{"formula": "orthorhombic SnWO₄", "sg": "Cmmm, No. 65", "xc": "r²SCAN+U", "mass density [g/cc]": 8.50, "formation energy with respect to competing phases [meV/atom]": 17}
{"formula": "rhombohedral ordered HgTe₀.₈S₀.₂", "sg": "R3m, No. 160", "xc": "r²SCAN+rVV10", "remark": "without LO-TO splitting", "highest optical phonon frequency at Γ [cm-1]": 243}
{"formula": "HgMoO4", "sg": "P2/c", "xc": "GGA-PBEsol", "formation enthalpy [eV atom⁻¹]": -1.5}
{"formula": "orthorhombic SrHfO₃(010)/cubic RuS₂(100)", "xc": "r²SCAN+rVV10", "work of separation per unit area [J/m^2]": 1.27, "shortest nearest-neighbor distance across the interface [angstrom]": 2.60, "interface dipole [eV]": -0.339}
{"formula": "LiLaMo2O8", "sg": "I-4", "xc": "r2SCAN meta-GGA", "cell volume per atom [Å3/atom]": 13}
{"formula": "rhombohedral Sr₃Ir₇Ga₂", "sg": "R-3m, No. 166", "xc": "r2SCAN meta-GGA", "formation enthalpy [eV atom⁻¹]": -0.5}
{"formula": "monoclinic C₁₄H₁₆CdCl₄N₂", "sg": "P2₁/c, No. 14", "xc": "r²SCAN+rVV10", "c-axis hole effective mass [m0]": 28}
{"formula": "Sr2Rh4AgSn3", "sg": "P-4m2", "xc": "r2SCAN meta-GGA", "mean density of states in a window of roughly ±0.4 eV centred on EF [states/eV per atom]": 0.429}
{"formula": "hexagonal Sn₆SiO₈", "sg": "P6₃mc, No. 186", "case": "holes in the valence band", "xc": "HSE06 with spin–orbit coupling", "thermopower at 600 K for a doping level of 1e+18 cm⁻³ [μV K⁻¹]": 761, "thermopower at 600 K for a doping level of 1e+19 cm⁻³ [μV K⁻¹]": 562, "thermopower at 600 K for a doping level of 1e+20 cm⁻³ [μV K⁻¹]": 363, "thermopower at 600 K for a doping level of 1e+21 cm⁻³ [μV K⁻¹]": 159}
{"formula": "I-4 ZnAl2Se4(100) on Fd-3m Si(100)", "xc": "r²SCAN+rVV10", "work of separation per unit area [J/m^2]": 1.26, "shortest nearest-neighbor distance across the interface [angstrom]": 2.29, "interface dipole [eV]": 1.05}
{"formula": "triclinic Ti₂O(PO₄)₂", "sg": "P-1, No. 2", "case": "n-type carriers", "xc": "r²SCAN with spin–orbit coupling", "remark": "The electrons are so heavy that they may hop rather than move in bands, which the calculation assumes", "thermopower at room temperature for a doping level of 1e+18 cm⁻³ [μV K⁻¹]": -772, "thermopower at room temperature for a doping level of 1e+19 cm⁻³ [μV K⁻¹]": -574, "thermopower at room temperature for a doping level of 1e+20 cm⁻³ [μV K⁻¹]": -376, "thermopower at room temperature for a doping level of 1e+21 cm⁻³ [μV K⁻¹]": -187}
{"formula": "wurtzite BeTe", "xc": "r2SCAN meta-GGA", "mass density [g/cc]": 5.01, "formation energy with respect to competing phases [meV/atom]": 6, "cohesive energy per atom [eV atom⁻¹]": 3.49, "expt.": "BeTe (F-43m): cohesive energy = 661 kJ/mol (heats of formation); BeTe (zincblende, F-43m): density = 5.09 g/cm³ (calculated (X-ray) density)"}
{"formula": "hexagonal Hf₃RhIrCuAl₃", "sg": "P-6, No. 174", "xc": "r2SCAN meta-GGA", "electric field gradient (EFG) Vzz at rhodium nuclei [×10²¹ V/m²]": 15.8, "η of the EFG at Rh": 0.00}
{"formula": "tetragonal FePd₂Cu", "sg": "I4/mmm, No. 139", "xc": "r2SCAN meta-GGA", "elastic modulus c11 [GPa]": 245, "elastic modulus c12 [GPa]": 131, "elastic modulus c13 [GPa]": 163, "elastic modulus c33 [GPa]": 218, "elastic modulus c44 [GPa]": 104, "elastic modulus c66 [GPa]": 90.9}
{"formula": "orthorhombic GaAlO₃", "sg": "Pna2₁, No. 33", "xc": "r2SCAN meta-GGA", "refractive index na (E ∥ a)": 1.858, "refractive index for light polarized along the b axis": 1.849, "n (E ∥ c)": 1.852}
{"formula": "CsNp2O7", "sg": "P2/m", "xc": "r2SCAN meta-GGA", "formation enthalpy [eV atom⁻¹]": -2.7}
{"formula": "Cu2RhGa", "sg": "F-43m", "xc": "r2SCAN meta-GGA", "imaginary part of the interband dielectric function at 0.5 eV": 41, "imaginary part of the interband dielectric function at 0.75 eV": 16, "imaginary part of the interband dielectric function at 1 eV": 6.5, "imaginary part of the interband dielectric function at 1.25 eV": 8.0, "imaginary part of the interband dielectric function at 1.5 eV": 14, "imaginary part of the interband dielectric function at 2 eV": 13}
{"formula": "marinite Li₂Co(SO₄)₂", "case": "absolute temperature 300 K", "xc": "r²SCAN+U", "phonon frequency below which 50% of the heat is carried for a grain size of 100 nm [cm-1]": 73, "phonon frequency below which 90% of the heat is carried for a grain size of 100 nm [cm-1]": 176}
{"formula": "hexagonal Pb₂CGe", "sg": "P6₃mc, No. 186", "xc": "r2SCAN meta-GGA", "remark": "without LO-TO splitting", "highest optical phonon frequency at Γ [cm-1]": 454}
{"formula": "beta-MoSi2", "sg": "P6222", "xc": "r2SCAN meta-GGA", "linear thermal expansion coefficient αa at room temperature [ppm/K]": 8.2, "thermal expansion coefficient along the b axis at room temperature [ppm/K]": 8.2, "axial thermal expansivity αc at room temperature [ppm/K]": 5.1, "expt.": "MoSi2 (C11b, I4/mmm): linear thermal expansion coefficient = 9.4 10⁻⁶/K (single crystal, along c, 300 K); MoSi2 (tetragonal, I4/mmm): linear thermal expansion coefficient = 8.25 10⁻⁶/K (in the basal plane, 293 to 1343 K)"}
{"formula": "(001)-oriented monoclinic CaCuP₄O₁₂ surface", "sg": "C2/c, No. 15", "case": "top layer 2 O, then O, from the bulk band edges", "xc": "HSE06 hybrid DFT", "surface IP [eV]": 9.9}
{"formula": "trigonal Sr₂PtSn₆", "sg": "P-3m1, No. 164", "xc": "r2SCAN meta-GGA", "n(Pt 5d) per atom summed over filled states": 9.1, "EF-referenced center of mass of the occupied Pt 5d partial DOS [eV]": -3.69, "n(Sn 5s) per atom summed over filled states": 1.6, "EF-referenced center of mass of the occupied Sn 5s partial DOS [eV]": -7.23, "n(Sn 5p) per atom summed over filled states": 2.8, "EF-referenced center of mass of the occupied Sn 5p partial DOS [eV]": -3.02}
{"formula": "monoclinic Ba₂ThTiS₆", "sg": "C2/m, No. 12", "xc": "r²SCAN+rVV10 shifted to the HSE06 gap", "calculated offset of the absorption onset above the band gap [eV]": 0.28, "direct optical absorption onset E_onset at 10 μm⁻¹ [eV]": 2.26, "direct absorption coefficient at 589 nm [per μm]": 2.9, "ideal solar conversion efficiency of a 0.5 micron thick PV cell without phonon-assisted absorption [%]": 21.2}
{"formula": "trigonal SnSe₂(0001)/hexagonal ZnO(0001)A", "xc": "r²SCAN+rVV10", "work of separation per unit area [J/m^2]": 0.47, "shortest nearest-neighbor distance across the interface [angstrom]": 2.82, "interface dipole [eV]": 0.13}
{"formula": "KCu4As3", "sg": "P4/mmm", "xc": "optPBE-vdW", "cell volume per atom [Å3/atom]": 20}
{"formula": "monoclinic Ti₂RuO", "sg": "C2/m, No. 12", "xc": "r2SCAN meta-GGA", "largest atom-resolved magnetic moment [μB]": 0.32, "μ0M [T]": 0.00, "absolute spin polarisation at the Fermi level [%]": 0.00, "min(E_non-FM) − EFM [meV per magnetic atom]": -6}
{"formula": "W3VSi2C6", "sg": "P3m1", "case": "at 10 GPa", "xc": "r2SCAN meta-GGA", "lattice parameter a [angstrom]": 3.065, "c [angstrom]": 16.66, "mass density [g/cc]": 8.955, "mean NN distance [angstrom]": 1.919, "minimum distance from Si to its nearest neighbors [angstrom]": 1.852, "longest Si bond length in the first coordination shell [angstrom]": 1.921}
{"formula": "CaMgB4C4", "sg": "P4/nbm", "xc": "r²SCAN+rVV10", "magnetic moment per atom [Bohr magnetons per atom]": 0.0}
{"formula": "PdZnIn4", "sg": "P4/mmm", "xc": "PET-OMat-S (machine-learned potential)", "formation enthalpy [eV atom⁻¹]": -0.2}
{"formula": "(010)-oriented orthorhombic La₂PtCuGe₄ surface", "sg": "Amm2, No. 38", "case": "thickness t = 6.5 Å", "xc": "r2SCAN meta-GGA", "calculated band gap [eV]": 0.0}
{"formula": "I4/mmm Ba4Sb2O(101) on Cmc21 Si2N2O(110)", "xc": "r²SCAN+rVV10", "work of separation per unit area [J/m^2]": 2.31, "shortest nearest-neighbor distance across the interface [angstrom]": 1.60, "interface dipole [eV]": -2.89}
{"formula": "VGe2I6", "sg": "C2/m", "xc": "HSE06 hybrid DFT", "magnetic moment per atom [Bohr magnetons per atom]": 0.3}